DFT results

strontium calcium tin oxide (SrCaSn2O6) [#26]; r2SCAN; elastic shear modulus 86.6 GPa; Young modulus 221 GPa; Poisson's ratio ν 0.27; density 5.96 g/cc; bulk modulus −V(∂P/∂V) 163 GPa; universal anisotropic index 0.04
InGeS3 [P-31m], electrons; HSE06+SOC; maximum power factor per unit relaxation time (PF/τ) at 300 K 1.9 ×10¹⁰ W/(m K² s); maximum power factor per unit relaxation time (PF/τ) at 600 K 5.1 ×10¹⁰ W/(m K² s); maximum power factor per unit relaxation time (PF/τ) at 900 K 9.3 ×10¹⁰ W/(m K² s)
hafnium iron germanide (Hf2Fe3Ge) [#194]; r2SCAN+SOC; spin part of the magnetisation 0.61 T
Sc-In-Sn compound Sc3InSn2 [#15]; r2SCAN; average Bader charge of Sc 1.35 e; average Bader charge of In -1.19 e; average Bader charge of Sn -1.43 e
barium iron oxide (Ba2Fe2O5) [#15]; r2SCAN+U; number of 5p electrons per barium atom in filled states 5.9; occupied Ba 5p band center relative to the valence band maximum -10.88 eV; number of 3d electrons per iron atom in filled states 5.8; occupied Fe 3d band center relative to the valence band maximum -4.66 eV; number of 2p electrons per oxygen atom in filled states 5.3; occupied O 2p band center relative to the valence band maximum -1.99 eV
amorphous Hf93Mg7 oxynitride with 23% N; r2SCAN (remark: a learned potential made the glass); static dielectric constant 21.760
lanthanum gold germanide (LaAuGe2) [#63]; r2SCAN; intensity reflection coefficient at 450 nm 50 %; intensity reflection coefficient at 550 nm 54 %; intensity reflection coefficient at 633 nm 56 %; intensity reflection coefficient at 650 nm 56 %
ordered Sc0.875Al0.125N [#139]; r2SCAN; lowest Γ-point phonon frequency excluding acoustic modes (imaginary reported as negative) -125.3 1/cm
yttrium selenide (Y4Se3) [#166]; r2SCAN+rVV10; K0 73 GPa
Ti-Ta-W compound TiTa6W5 [#71]; r2SCAN; K0 238 GPa
Mg-Zn compound Mg2Zn11 [#200]; r2SCAN; principal component of the electric field gradient at the magnesium site 0.94 ×10²¹ V/m²; (Vxx − Vyy)/Vzz at the Mg site 0.87; absolute value of eQV_zz/h at the magnesium nucleus 4.50 MHz; highest Mg NQR frequency 1.22 MHz
Y-Rh-Ag-Zn compound YRhAgZn [#216]; r2SCAN+D3(BJ); ΔEf -0.4 eV atom⁻¹
La2IrPt3Al4 [P-4m2]; r2SCAN; bare conduction-electron plasma energy Ep 3.99 eV; minimum unscreened ħω_p over polarizations 2.94 eV; lowest volume plasmon energy Ep 14.42 eV; localised surface plasmon Q factor (−ε1/ε2) for 633 nm light 0.25; solar absorptance of an opaque sample 41 %; luminous transmittance of a 10 nm thick film 30 %
vanadium mercury nitride (V3HgN2) [#194]; PBEsol; density of states N(E) averaged over approximately EF ± 0.4 eV 0.710 states/eV per atom
zinc arsenide (ZnAs2) [#14]; r2SCAN; elastic stiffness constant C11 101 GPa; elastic stiffness constant C12 45.3 GPa; elastic stiffness constant C13 39.7 GPa; elastic stiffness constant C22 109 GPa; elastic stiffness constant C23 21.9 GPa; elastic stiffness constant C33 119 GPa
BaMnAsF [P4/nmm]; r2SCAN; electron eff. mass (ab plane) 2.0 m₀; electron effective mass along [001] 10 m₀